Simulation summary

Within r2SCAN+rVV10, InCu₃O₃ (P2/c, #13) is found to have a density of 6.54 g cm⁻³, a decomposition energy ΔE_d (compound minus competing phases) of 72 meV atom⁻¹, an E_coh per atom of 4.32 eV/atom and a total density of states (TDOS) at E_F of 0.02 per eV per atom. Cu₂Pd₅Ca₂Ge (P4/mbm, #127) was studied in r2SCAN, where its ħω_p (intraband, unscreened) equals 3.53 eV, its lowest bare plasma energy over all polarisations equals 2.93 eV, its position of the lowest plasmon resonance equals 10.40 eV, its localized surface plasmon resonance quality factor −ε_1/ε_2 at 633 nm equals 0.11, its solar absorptance of an opaque sample equals 43 % and its visible transmittance T_vis at a film thickness of 10 nm equals 26 %. CuAgAl2Te4 (P1) was studied in SevenNet-0 (machine-learned potential), where its mean atomic volume equals 29.9 A^3/atom. Within r2SCAN, Np₂BiTl₃O₉ (P3̄m1, #164) is found to have a m*_DOS (electrons) of 7.8 m0, a N_C (300 K) of 5.5e+20 cm⁻³, an energy of the next same-spin conduction band above the lowest conduction band of 0.00 eV, an effective mass of holes of 2.2 m0, a density of states effective mass of holes of 2.5 m0 and a valence-band effective DOS at 300 K of 1e+20 cm⁻³.